First-principles data

crystal	symmetry	system	functional	result	lab value
Al1 O4 Sb1	P2₁, monoclinic	-	PBEsol	lowest zone-center optical phonon frequency (negative if imaginary) -42.59 cm-1	-
Hf1 S2 Sn1 Te2	P3m1, trigonal	-	HSE06+D3(BJ)	lowest zone-center optical phonon frequency (negative if imaginary) 27.58 cm-1	-
magnesium calcium telluride (MgCaTe₂)	P4/mmm, tetragonal	-	LDA	lowest zone-center optical phonon frequency (negative if imaginary) 39.64 cm-1	-
copper cobalt tin telluride (CuCoSnTe₄)	Imma, orthorhombic	-	PET-OMat-S (machine-learned potential)	lowest zone-center optical phonon frequency (negative if imaginary) 34.08 cm-1	-
NiMn2TiO6	R3	-	r2SCAN	lowest zone-center optical phonon frequency (negative if imaginary) 158.8 cm-1	-
O2 Te1	C2, monoclinic	P = 1.5 GPa	PBEsol	lowest zone-center optical phonon frequency (negative if imaginary) 114.1 cm-1; average κ_L at 300 K 2.478 W/m-K; lattice thermal conductivity (κ_xx + κ_yy + κ_zz)/3 at 300 K with one isotope per element 2.486 W/m-K	O2 Te1 (paratellurite, P41212) at ambient pressure: thermal conductivity = 3 W/(m K) (single crystal)
copper uranium oxide (Cu₄UO₅)	I4/m, tetragonal	-	PBEsol	lowest zone-center optical phonon frequency (negative if imaginary) -144.8 cm-1	-
Ge4 Si1 Ti3	Amm2, orthorhombic	keeping the Sn₃SiGe₄ lattice	PBEsol	lowest zone-center optical phonon frequency (negative if imaginary) -103.7 cm-1	-
AgHg2GaS4	I-42m	+2% biaxial strain in the (001) plane	HISS+SOC	lowest zone-center optical phonon frequency (negative if imaginary) 31.46 cm-1	-
zirconium titanium zinc silicide (Zr₃Ti₃Zn₂Si)	P6̄2m, hexagonal	-	PET-OMAD-S (machine-learned potential)	lowest zone-center optical phonon frequency (negative if imaginary) 98.46 cm-1	-
A7 Sb	-	[11̄00]–[0001] shear strain: +2.25%	HSE06	lowest zone-center optical phonon frequency (negative if imaginary) 126.9 cm-1	-
ordered Al₂Se₁.₅S₁.₅	Cm, monoclinic	ε_[001] = -1%, uniaxial	HSE06+D3(BJ)	lowest zone-center optical phonon frequency (negative if imaginary) 53.69 cm-1	-
FeB-type TiSi	Pnma, orthorhombic	[100]–[010] shear strain: +1.12%	HSE06	lowest zone-center optical phonon frequency (negative if imaginary) 177.1 cm-1	-
B3 N4 Sb1	Amm2, orthorhombic	-	GFN1-xTB (tight binding)	lowest zone-center optical phonon frequency (negative if imaginary) 39.92 cm-1	-
Mg2 Pb1 S2 Se1	Cmc2₁, orthorhombic	-	r2SCAN	lowest zone-center optical phonon frequency (negative if imaginary) 46.92 cm-1	-
RuNi₂Cu intermetallic	P6̄m2, hexagonal	-	PBEsol	lowest zone-center optical phonon frequency (negative if imaginary) 99.50 cm-1	-
β-ZrSi	-	ε_biax = +3% in the (010) plane, all other strains zero	PBEsol	lowest zone-center optical phonon frequency (negative if imaginary) 139.8 cm-1	-
ordered Hg₀.₄Mg₀.₆S	R3m, rhombohedral	-	r2SCAN	lowest zone-center optical phonon frequency (negative if imaginary) 21.05 cm-1	-
ordered Cd₀.₂Zn₀.₈Se₀.₈Te₀.₂	Cm, monoclinic	keeping the MgZn₄Se₄Te lattice	PBEsol	lowest zone-center optical phonon frequency (negative if imaginary) 43.87 cm-1	-
Al3 As2 P1	I4̄m2, tetragonal	-	r2SCAN	lowest zone-center optical phonon frequency (negative if imaginary) 103.0 cm-1; average κ_L at 300 K 57.82 W/m-K; κ_L (⊥ c, 300 K) 64.47 W/m-K; lattice thermal conductivity (κ_xx + κ_yy + κ_zz)/3 at 300 K with one isotope per element 57.82 W/m-K	-
scandium gallium aluminum nitride (ScGa₄AlN₆)	P3m1, trigonal	-	PBEsol	lowest zone-center optical phonon frequency (negative if imaginary) 54.97 cm-1; mean electronic dielectric constant ε_∞ 6.020; isotropically averaged refractive index n(λ → ∞) 2.454; Δn (n_e − n_o) -0.029	-
ordered BaZn₂Al₀.₅Ga₀.₅Ge	Amm2, orthorhombic	-	PET-MAD-S 1.6 (machine-learned potential)	lowest zone-center optical phonon frequency (negative if imaginary) 44.66 cm-1	-
Mn₅Fe intermetallic	P6̄2m, hexagonal	-	PET-OMat-S (machine-learned potential)	lowest zone-center optical phonon frequency (negative if imaginary) 158.5 cm-1	-
cubic MgZrF₆	-	-	PBEsol	lowest zone-center optical phonon frequency (negative if imaginary) 26.71 cm-1; mean electronic dielectric constant ε_∞ 2.038; isotropically averaged refractive index n(λ → ∞) 1.427; Δn (n_e − n_o) 0.000	-